compound & symmetry & method & remark & magnetic moment [μB/formula unit] \\
\hline
tetragonal SrNdAlO$_{4}$ & I4mm, tetragonal & r²SCAN & 4f moments left out & 0.00 \\
triclinic K$_{4}$Sb$_{2}$Br$_{3}$Cl$_{9}$ & P1, triclinic & HSEsol & - & 0.00 \\
cesium chlorochromate & P21/c, No. 14 & r²SCAN & - & 0.00 \\
orthorhombic Cs$_{2}$LiVS$_{4}$ & Fddd, orthorhombic & PBE & - & 0.00 \\
monoclinic PtSn$_{3}$O$_{5}$ & Pm, monoclinic & r²SCAN+rVV10 & - & 0.00 \\
tetragonal DyTl & P4/mmm, tetragonal & PBE & 4f moments left out & 0.00 \\
cubic WRuCo$_{4}$ & F$\bar{4}$3m, cubic & LDA & another spin order may be lower & 1.91 \\
monoclinic BaGdCl$_{5}$ & C2/c, monoclinic & r²SCAN+rVV10 & - & 7.0 \\
triclinic Sn$_{28}$O$_{41}$Se & P1, triclinic & rev-vdW-DF2 & - & 0.00 \\
Cr2GaN & P63/mmc & r²SCAN & - & 0.00 \\
Li4MoFe3P4 & Amm2 & revPBE & another spin order may be lower & 2.87 \\
Zn3TeS2 & Imm2 & HSE06 & - & 0.00 \\